Simulation summary

When YPd7Sb2 [I4/mmm] is calculated with r2SCAN meta-GGA, the number of electrons in occupied 4d states per Y atom is 2.0, the yttrium 4d band centre (filled states only, Fermi level at zero) is -3.03 eV, the number of electrons in occupied 4d states per Pd atom is 9.3, the palladium 4d band centre (filled states only, Fermi level at zero) is -3.19 eV, the number of electrons in occupied 5s states per Sb atom is 1.6 and the antimony 5s band centre (filled states only, Fermi level at zero) is -10.30 eV.
When monoclinic HfAu5 [C2/m] is calculated with r2SCAN meta-GGA, the number of electrons in occupied 5d states per Hf atom is 3.1, the hafnium 5d band centre (filled states only, Fermi level at zero) is -3.42 eV, the number of electrons in occupied 5d states per Au atom is 9.7 and the gold 5d band centre (filled states only, Fermi level at zero) is -4.77 eV.
When trigonal NaTlPaCl6 [P-31c] is calculated with r²SCAN+rVV10, the number of electrons in occupied 6s states per Tl atom is 2.0, the centre of gravity of the occupied Tl 6s states with respect to the top of the valence band is -4.87 eV, the number of electrons in occupied 6p states per Tl atom is 0.7, the number of electrons in occupied 6d states per Pa atom is 2.1, the number of electrons in occupied 5f states per Pa atom is 1.8 and the centre of gravity of the occupied Pa 5f states with respect to the top of the valence band is -1.58 eV.
When triclinic C8H3ClO3 [P-1] is calculated with r²SCAN+rVV10, the number of electrons in occupied 3p states per Cl atom is 5.0 and the centre of gravity of the occupied Cl 3p states with respect to the top of the valence band is -2.60 eV.
When L12 MnNi3 [Pm-3m] is calculated with r2SCAN meta-GGA, the number of electrons in occupied 3d states per Mn atom is 5.7, the manganese 3d band centre (filled states only, Fermi level at zero) is -2.48 eV, the number of electrons in occupied 3d states per Ni atom is 8.8 and the nickel 3d band centre (filled states only, Fermi level at zero) is -2.10 eV.
When tetragonal Y4Fe3Al16 [P4/mmm] is calculated with r2SCAN meta-GGA, the number of electrons in occupied 4d states per Y atom is 2.6, the yttrium 4d band centre (filled states only, Fermi level at zero) is -2.47 eV, the number of electrons in occupied 3d states per Fe atom is 7.0, the iron 3d band centre (filled states only, Fermi level at zero) is -2.13 eV, the number of electrons in occupied 3p states per Al atom is 2.1 and the aluminum 3p band centre (filled states only, Fermi level at zero) is -3.20 eV.
When tetragonal Ca2Pt4AgSn3 [P-4m2] is calculated with r2SCAN meta-GGA, the number of electrons in occupied 5d states per Pt atom is 9.2, the platinum 5d band centre (filled states only, Fermi level at zero) is -3.43 eV, the number of electrons in occupied 4d states per Ag atom is 9.8, the silver 4d band centre (filled states only, Fermi level at zero) is -4.93 eV, the number of electrons in occupied 5s states per Sn atom is 1.5 and the tin 5s band centre (filled states only, Fermi level at zero) is -8.01 eV.
We ran r2SCAN meta-GGA on monoclinic Ce2UNpN6 [P2_1/c] and found that its number of electrons in occupied 5f states per U atom is 2.6, its uranium 5f band centre (filled states only, Fermi level at zero) is -2.74 eV, its number of electrons in occupied 6d states per Np atom is 1.8, its neptunium 6d band centre (filled states only, Fermi level at zero) is -4.23 eV, its number of electrons in occupied 5f states per Np atom is 3.7 and its neptunium 5f band centre (filled states only, Fermi level at zero) is -2.36 eV.
We ran r2SCAN meta-GGA on rhombohedral Sc2NiOs3 [R-3m] and found that its number of electrons in occupied 3d states per Sc atom is 1.9, its scandium 3d band centre (filled states only, Fermi level at zero) is -2.41 eV, its number of electrons in occupied 3d states per Ni atom is 8.8, its nickel 3d band centre (filled states only, Fermi level at zero) is -2.15 eV, its number of electrons in occupied 5d states per Os atom is 7.0 and its osmium 5d band centre (filled states only, Fermi level at zero) is -3.38 eV.
We ran r2SCAN meta-GGA on tetragonal Sr2Ir3PdAs4 [P-4m2] and found that its number of electrons in occupied 4p states per As atom is 3.7 and its arsenic 4p band centre (filled states only, Fermi level at zero) is -4.35 eV.
We ran r2SCAN meta-GGA on tetragonal Ti4NiGe3 [I4/mcm] and found that its number of electrons in occupied 3d states per Ti atom is 3.0, its titanium 3d band centre (filled states only, Fermi level at zero) is -1.85 eV, its number of electrons in occupied 3d states per Ni atom is 8.9, its nickel 3d band centre (filled states only, Fermi level at zero) is -2.13 eV, its number of electrons in occupied 4s states per Ge atom is 1.4 and its germanium 4s band centre (filled states only, Fermi level at zero) is -9.45 eV.
When monoclinic Sc2Ta3Ge4 [P2_1/c] is calculated with r2SCAN meta-GGA, the number of electrons in occupied 3d states per Sc atom is 1.9, the scandium 3d band centre (filled states only, Fermi level at zero) is -1.96 eV, the number of electrons in occupied 5d states per Ta atom is 4.2, the tantalum 5d band centre (filled states only, Fermi level at zero) is -2.43 eV, the number of electrons in occupied 4s states per Ge atom is 1.3 and the germanium 4s band centre (filled states only, Fermi level at zero) is -9.44 eV.
When CeYb(PO4)2 [C2] is calculated with r²SCAN+U, the number of electrons in occupied 4f states per Yb atom is 13.1, the ytterbium 4f band centre (filled states only, Fermi level at zero) is -1.79 eV, the number of electrons in occupied 3p states per P atom is 1.0, the phosphorus 3p band centre (filled states only, Fermi level at zero) is -6.74 eV, the number of electrons in occupied 2p states per O atom is 4.9 and the oxygen 2p band centre (filled states only, Fermi level at zero) is -4.40 eV.
When tetragonal Ba2Ca2Sb2O [I4/mmm] is calculated with r²SCAN+rVV10, the number of electrons in occupied 5p states per Ba atom is 6.0, the centre of gravity of the occupied Ba 5p states with respect to the top of the valence band is -13.29 eV, the number of electrons in occupied 5s states per Sb atom is 1.8, the centre of gravity of the occupied Sb 5s states with respect to the top of the valence band is -8.09 eV, the number of electrons in occupied 5p states per Sb atom is 4.9 and the centre of gravity of the occupied Sb 5p states with respect to the top of the valence band is -1.22 eV.
We ran r2SCAN meta-GGA on hexagonal WSi2 [P6_222] and found that its number of electrons in occupied 5d states per W atom is 5.5, its centre of gravity of the occupied W 5d states with respect to the top of the valence band is -3.93 eV, its number of electrons in occupied 3p states per Si atom is 2.7 and its centre of gravity of the occupied Si 3p states with respect to the top of the valence band is -5.93 eV.
When orthorhombic Sr5GeSb2 [Pnma] is calculated with r²SCAN+rVV10, the number of electrons in occupied 4s states per Ge atom is 1.7, the centre of gravity of the occupied Ge 4s states with respect to the top of the valence band is -6.93 eV, the number of electrons in occupied 4p states per Ge atom is 4.4, the centre of gravity of the occupied Ge 4p states with respect to the top of the valence band is -0.52 eV, the number of electrons in occupied 5s states per Sb atom is 1.8 and the centre of gravity of the occupied Sb 5s states with respect to the top of the valence band is -8.23 eV.
We ran r2SCAN meta-GGA on CdZnF4 [I41/a] and found that its number of electrons in occupied 4d states per Cd atom is 10, its centre of gravity of the occupied Cd 4d states with respect to the top of the valence band is -4.57 eV, its number of electrons in occupied 3d states per Zn atom is 10, its centre of gravity of the occupied Zn 3d states with respect to the top of the valence band is -2.45 eV, its number of electrons in occupied 2p states per F atom is 5.8 and its centre of gravity of the occupied F 2p states with respect to the top of the valence band is -1.90 eV.
We ran r2SCAN meta-GGA on tetragonal Fr2RbHg2F7 [I4/mmm] and found that its number of electrons in occupied 4p states per Rb atom is 6.0, its centre of gravity of the occupied Rb 4p states with respect to the top of the valence band is -8.71 eV, its number of electrons in occupied 5d states per Hg atom is 9.9, its centre of gravity of the occupied Hg 5d states with respect to the top of the valence band is -4.32 eV, its number of electrons in occupied 2p states per F atom is 5.8 and its centre of gravity of the occupied F 2p states with respect to the top of the valence band is -2.52 eV.
When tetragonal HoMgSn [I4/mmm] is calculated with r2SCAN meta-GGA, the number of electrons in occupied 5d states per Ho atom is 2.3, the holmium 5d band centre (filled states only, Fermi level at zero) is -1.80 eV, the number of electrons in occupied 5s states per Sn atom is 1.4, the tin 5s band centre (filled states only, Fermi level at zero) is -7.52 eV, the number of electrons in occupied 5p states per Sn atom is 3.5 and the tin 5p band centre (filled states only, Fermi level at zero) is -2.17 eV.
When triclinic C12H9Cl3INO [P-1] is calculated with r²SCAN+rVV10, the number of electrons in occupied 2p states per N atom is 4.0, the centre of gravity of the occupied N 2p states with respect to the top of the valence band is -5.80 eV, the number of electrons in occupied 5p states per I atom is 5.0, the centre of gravity of the occupied I 5p states with respect to the top of the valence band is -1.79 eV, the number of electrons in occupied 3p states per Cl atom is 5.0 and the centre of gravity of the occupied Cl 3p states with respect to the top of the valence band is -3.80 eV.
We ran r²SCAN+U+rVV10 on KCu2TcCl8 [P-1] and found that its number of electrons in occupied 3p states per Cl atom is 5.5 and its centre of gravity of the occupied Cl 3p states with respect to the top of the valence band is -2.90 eV.
We ran r2SCAN meta-GGA on trigonal Sr3Au4Zn2In2 [P-3m1] and found that its number of electrons in occupied 5d states per Au atom is 9.8, its gold 5d band centre (filled states only, Fermi level at zero) is -4.76 eV, its number of electrons in occupied 3d states per Zn atom is 10, its zinc 3d band centre (filled states only, Fermi level at zero) is -7.51 eV, its number of electrons in occupied 5s states per In atom is 1.5 and its indium 5s band centre (filled states only, Fermi level at zero) is -5.18 eV.
When orthorhombic La2CoC4 [Ibam] is calculated with r2SCAN meta-GGA, the number of electrons in occupied 5d states per La atom is 1.8, the lanthanum 5d band centre (filled states only, Fermi level at zero) is -3.31 eV, the number of electrons in occupied 4f states per La atom is 0.2, the lanthanum 4f band centre (filled states only, Fermi level at zero) is -2.44 eV, the number of electrons in occupied 3d states per Co atom is 7.7 and the cobalt 3d band centre (filled states only, Fermi level at zero) is -2.17 eV.
We ran r²SCAN+rVV10 on orthorhombic Cs2CuAs [Cmcm] and found that its number of electrons in occupied 4p states per As atom is 4.6 and its centre of gravity of the occupied As 4p states with respect to the top of the valence band is -1.62 eV.